Computed values

GaPd2Pt3 (space group C2/m, no. 12) by DFT-r2SCAN → unscreened plasma energy of free electrons 4.84 eV, least unscreened plasma energy over polarisations 3.67 eV, plasmonic quality −ε1/ε2 at 633 nm 0.63, sunlight absorbed by an opaque piece 29 %, daylight through a 10 nm film 21 %, width of hyperbolic range 0.00 eV
hexagonal BaVSe3 (space group P63/mmc) by DFT-r2SCAN → unscreened plasma energy of free electrons 1.62 eV, lowest plasmon 14.75 eV, sunlight absorbed by an opaque piece 69 %, daylight through a 10 nm film 60 %, width of hyperbolic range 0.00 eV, mean interband ε2 from 800 to 2500 nm 8.4
Y2IrAu3Ga4 (space group P-4m2) by DFT-r2SCAN → unscreened plasma energy of free electrons 4.65 eV, least unscreened plasma energy over polarisations 4.55 eV, lowest plasmon 14.20 eV, plasmonic quality −ε1/ε2 at 633 nm 0.22, sunlight absorbed by an opaque piece 40 %, daylight through a 10 nm film 29 %
Al8Cu4Tm (space group I4/mmm, no. 139) by DFT-r2SCAN → unscreened plasma energy of free electrons 4.48 eV, least unscreened plasma energy over polarisations 4.42 eV, lowest plasmon 16.45 eV, plasmonic quality −ε1/ε2 at 633 nm 0.13, sunlight absorbed by an opaque piece 32 %, daylight through a 10 nm film 12 %
Al4BaNi (space group Pmma, no. 51) by DFT-r2SCAN → unscreened plasma energy of free electrons 3.18 eV, least unscreened plasma energy over polarisations 3.00 eV, lowest plasmon 12.25 eV, sunlight absorbed by an opaque piece 44 %, daylight through a 10 nm film 20 %, width of hyperbolic range 0.00 eV
Al9Ca3Pd2 (space group Immm, no. 71) by DFT-r2SCAN → unscreened plasma energy of free electrons 3.93 eV, least unscreened plasma energy over polarisations 3.69 eV, lowest plasmon 14.06 eV, plasmonic quality −ε1/ε2 at 633 nm 0.23, sunlight absorbed by an opaque piece 39 %, daylight through a 10 nm film 22 %
Au2In3PtSc2Y (space group Amm2, no. 38) by DFT-r2SCAN → unscreened plasma energy of free electrons 3.53 eV, least unscreened plasma energy over polarisations 2.23 eV, lowest plasmon 11.51 eV, sunlight absorbed by an opaque piece 45 %, daylight through a 10 nm film 23 %, width of hyperbolic range 0.25 eV
Ga4ScZr (space group Immm, no. 71) by DFT-r2SCAN → unscreened plasma energy of free electrons 4.34 eV, least unscreened plasma energy over polarisations 3.30 eV, lowest plasmon 15.59 eV, sunlight absorbed by an opaque piece 44 %, daylight through a 10 nm film 23 %, width of hyperbolic range 0.00 eV
NiPd3 (space group I4/mmm, no. 139) by DFT-r2SCAN → unscreened plasma energy of free electrons 5.66 eV, least unscreened plasma energy over polarisations 5.41 eV, lowest plasmon 7.82 eV, plasmonic quality −ε1/ε2 at 633 nm 0.96, sunlight absorbed by an opaque piece 25 %, daylight through a 10 nm film 24 %
Y2Ni2Rh5Zn (space group P4/mbm) by DFT-r2SCAN → unscreened plasma energy of free electrons 2.83 eV, least unscreened plasma energy over polarisations 2.47 eV, lowest plasmon 11.31 eV, plasmonic quality −ε1/ε2 at 633 nm 0.54, sunlight absorbed by an opaque piece 33 %, daylight through a 10 nm film 23 %
AgBr2F4Pt (space group C2/m, no. 12) by DFT-r2SCAN → unscreened plasma energy of free electrons 2.32 eV, least unscreened plasma energy over polarisations 0.59 eV, lowest plasmon 3.69 eV, width of clear window above plasmon 0.35 eV, sunlight absorbed by an opaque piece 70 %, daylight through a 10 nm film 75 %
ScRhGa2 (space group Cmcm) by DFT-r2SCAN → unscreened plasma energy of free electrons 4.97 eV, least unscreened plasma energy over polarisations 4.70 eV, lowest plasmon 15.60 eV, plasmonic quality −ε1/ε2 at 633 nm 0.25, sunlight absorbed by an opaque piece 41 %, daylight through a 10 nm film 33 %
WRu3 (space group Pmm2) by DFT-r2SCAN → unscreened plasma energy of free electrons 6.54 eV, least unscreened plasma energy over polarisations 6.02 eV, lowest plasmon 10.76 eV, plasmonic quality −ε1/ε2 at 633 nm 0.01, sunlight absorbed by an opaque piece 31 %, daylight through a 10 nm film 10 %
Ba2AuAl6Si4 (space group R-3m) by DFT-r2SCAN → unscreened plasma energy of free electrons 2.25 eV, least unscreened plasma energy over polarisations 1.53 eV, lowest plasmon 12.58 eV, sunlight absorbed by an opaque piece 57 %, daylight through a 10 nm film 29 %, width of hyperbolic range 0.00 eV
CuLa2Ni (space group Amm2, no. 38) by DFT-r2SCAN → unscreened plasma energy of free electrons 3.82 eV, least unscreened plasma energy over polarisations 3.37 eV, lowest plasmon 11.49 eV, plasmonic quality −ε1/ε2 at 633 nm 0.27, sunlight absorbed by an opaque piece 39 %, daylight through a 10 nm film 27 %
Al2La2Se (space group R-3m, no. 166) by r2SCAN+rVV10 → unscreened plasma energy of free electrons 2.65 eV, lowest plasmon 12.36 eV, plasmonic quality −ε1/ε2 at 633 nm 0.17, sunlight absorbed by an opaque piece 51 %, daylight through a 10 nm film 39 %, width of hyperbolic range 0.00 eV
BaCa4Mg (space group P4/mmm, no. 123) by DFT-r2SCAN → unscreened plasma energy of free electrons 3.04 eV, least unscreened plasma energy over polarisations 1.83 eV, lowest plasmon 8.23 eV, plasmonic quality −ε1/ε2 at 633 nm 1.3, sunlight absorbed by an opaque piece 33 %, daylight through a 10 nm film 57 %
Sc5Au2Si2 (space group Cmce) by DFT-r2SCAN → unscreened plasma energy of free electrons 2.56 eV, least unscreened plasma energy over polarisations 1.50 eV, lowest plasmon 14.23 eV, plasmonic quality −ε1/ε2 at 633 nm 0.02, sunlight absorbed by an opaque piece 45 %, daylight through a 10 nm film 32 %
CaLaSeS (space group R3m) by r2SCAN+rVV10 → unscreened plasma energy of free electrons 3.82 eV, least unscreened plasma energy over polarisations 3.30 eV, lowest plasmon 1.68 eV, width of clear window above plasmon 0.08 eV, sunlight absorbed by an opaque piece 60 %, daylight through a 10 nm film 81 %
Au4Sn12Sr (space group Im-3, no. 204) by DFT-r2SCAN → unscreened plasma energy of free electrons 3.07 eV, lowest plasmon 12.58 eV, plasmonic quality −ε1/ε2 at 633 nm 0.35, sunlight absorbed by an opaque piece 33 %, daylight through a 10 nm film 15 %, mean interband ε2 from 800 to 2500 nm 54
Cd2In2Li2PtRh (space group P-4m2, no. 115) by DFT-r2SCAN → unscreened plasma energy of free electrons 6.95 eV, least unscreened plasma energy over polarisations 6.76 eV, lowest plasmon 11.65 eV, plasmonic quality −ε1/ε2 at 633 nm 1.0, sunlight absorbed by an opaque piece 29 %, daylight through a 10 nm film 47 %
In2Se (indium(I) selenide) (space group C2/m, no. 12) by r2SCAN+rVV10 → unscreened plasma energy of free electrons 3.50 eV, least unscreened plasma energy over polarisations 3.31 eV, lowest plasmon 13.23 eV, sunlight absorbed by an opaque piece 47 %, daylight through a 10 nm film 17 %, width of hyperbolic range 0.00 eV
Ru4TaZr3 (space group R-3m, no. 166) by DFT-r2SCAN → unscreened plasma energy of free electrons 4.68 eV, least unscreened plasma energy over polarisations 4.50 eV, lowest plasmon 12.52 eV, sunlight absorbed by an opaque piece 44 %, daylight through a 10 nm film 20 %, width of hyperbolic range 0.00 eV
SrAgGa2Sn (space group Imm2) by DFT-r2SCAN → unscreened plasma energy of free electrons 4.35 eV, least unscreened plasma energy over polarisations 3.46 eV, lowest plasmon 12.35 eV, sunlight absorbed by an opaque piece 42 %, daylight through a 10 nm film 17 %, width of hyperbolic range 0.00 eV
Ag4Au4Pd (space group I4/mmm, no. 139) by DFT-r2SCAN → unscreened plasma energy of free electrons 6.62 eV, least unscreened plasma energy over polarisations 5.98 eV, plasmonic quality −ε1/ε2 at 633 nm 1.1, sunlight absorbed by an opaque piece 24 %, daylight through a 10 nm film 41 %, width of hyperbolic range 0.00 eV
Cu2Hf (space group I4/mmm, no. 139) by DFT-r2SCAN → unscreened plasma energy of free electrons 3.12 eV, least unscreened plasma energy over polarisations 2.54 eV, lowest plasmon 12.03 eV, sunlight absorbed by an opaque piece 47 %, daylight through a 10 nm film 21 %, width of hyperbolic range 0.00 eV
HoPtSi (space group Pnma, no. 62) by DFT-r2SCAN → unscreened plasma energy of free electrons 4.21 eV, least unscreened plasma energy over polarisations 3.49 eV, lowest plasmon 16.86 eV, sunlight absorbed by an opaque piece 49 %, daylight through a 10 nm film 34 %, width of hyperbolic range 0.00 eV
Al3CuHf3Rh2 (space group P-62m, no. 189) by DFT-r2SCAN → unscreened plasma energy of free electrons 3.46 eV, least unscreened plasma energy over polarisations 1.71 eV, lowest plasmon 16.99 eV, sunlight absorbed by an opaque piece 41 %, daylight through a 10 nm film 19 %, width of hyperbolic range 0.39 eV
AlCuV2 (space group I4/mmm, no. 139) by DFT-r2SCAN → unscreened plasma energy of free electrons 3.68 eV, least unscreened plasma energy over polarisations 3.34 eV, lowest plasmon 17.52 eV, sunlight absorbed by an opaque piece 47 %, daylight through a 10 nm film 16 %, width of hyperbolic range 0.00 eV
Al2MgMnPt4 (space group R-3m, no. 166) by DFT-r2SCAN → unscreened plasma energy of free electrons 6.80 eV, least unscreened plasma energy over polarisations 6.51 eV, lowest plasmon 18.83 eV, plasmonic quality −ε1/ε2 at 633 nm 0.84, sunlight absorbed by an opaque piece 32 %, daylight through a 10 nm film 42 %
AlRh2Sc (space group Fm-3m, no. 225) by DFT-r2SCAN → unscreened plasma energy of free electrons 2.80 eV, lowest plasmon 15.64 eV, plasmonic quality −ε1/ε2 at 633 nm 0.38, sunlight absorbed by an opaque piece 44 %, daylight through a 10 nm film 41 %, mean interband ε2 from 800 to 2500 nm 44
GaNTa3 (space group Cmcm, no. 63) by DFT-r2SCAN → unscreened plasma energy of free electrons 3.79 eV, least unscreened plasma energy over polarisations 2.54 eV, lowest plasmon 21.17 eV, sunlight absorbed by an opaque piece 43 %, daylight through a 10 nm film 19 %, width of hyperbolic range 0.00 eV